Calculated properties

Fe2OBr3 (space group C2/m) | r²SCAN+U+rVV10 | calculated minimum direct band gap 1.26 eV
Mg4As2O (space group I4/mmm) | HSE06 | calculated minimum direct band gap 2.25 eV | calculated E_g^SOC 1.80 eV
BeSiP2 (space group I-42d) | HSE06 | calculated minimum direct band gap 1.87 eV
K2U3WO12 (space group P-1) | HSE06 | calculated minimum direct band gap 2.86 eV
PrAgOSe (space group P4/nmm) | r2SCAN (remark: 4f levels left out) | calculated minimum direct band gap 1.59 eV
Li2TlCeBr6 (space group R3) | HSE06 | calculated minimum direct band gap 4.38 eV
Tb7MnBr12 (space group R-3) | HSE06 (remark: 4f levels left out) | calculated minimum direct band gap 0.79 eV
CuScSe2 (space group C2/m) | HSE06 | calculated minimum direct band gap 1.61 eV | calculated E_g^SOC 1.48 eV
GeAs2Te4 (space group R-3m) | HSE06+D3 | calculated minimum direct band gap 0.37 eV | calculated E_g^SOC 0.08 eV
Nb2SeS2 (space group C2221) | optB88-vdW | calculated minimum direct band gap 0.34 eV
SrZnCoF6 (space group P-31c) | HSE06 | calculated minimum direct band gap 5.07 eV
In2Ga3O6N (space group Imm2) | HSE06 | calculated minimum direct band gap 2.59 eV | calculated E_g^SOC 2.50 eV
FeAsO4 (ferric arsenate) (space group Cmcm) | r²SCAN+U | calculated minimum direct band gap 2.35 eV
BaGa2GeS6 (BGGS) (space group C2/c) | HSE06 | calculated minimum direct band gap 3.17 eV | calculated E_g^SOC 3.17 eV; vs measured: BaGa2GeS6 (trigonal, R3): band gap = 3.26 eV
Mg4ZnSe5 (space group P2_1) | r2SCAN | calculated minimum direct band gap 3.07 eV
H3BO3 (orthoboric acid) (space group P3_2) | HSE06 | calculated minimum direct band gap 8.18 eV | calculated E_g^SOC 8.18 eV
CuMgP2O7 (space group P2_1/c) | HSE06 | calculated minimum direct band gap 4.32 eV
Cs3KV2Br9 (space group C2/m) | HSE06 | calculated minimum direct band gap 0.82 eV
PbZnCo2F8 (space group P2/m) | HSE06 | calculated minimum direct band gap 4.99 eV | calculated E_g^SOC 4.96 eV
Pm(SO4)F (space group Pnma) | HSE06 (remark: 4f levels left out) | calculated minimum direct band gap 7.88 eV
C5H8ClNO3 (space group P2_12_12_1) | r²SCAN+rVV10 | calculated minimum direct band gap 4.92 eV
SrV(AsO4)2 (space group C2/m) | r²SCAN+U | calculated minimum direct band gap 1.64 eV
RbKCdH4 (space group Cmcm) | HSE06 | calculated minimum direct band gap 4.20 eV | calculated E_g^SOC 4.01 eV
BaSnRuO5 (space group Pbam) | HSE06 | calculated minimum direct band gap 1.95 eV | density ρ 6.39 g/cm3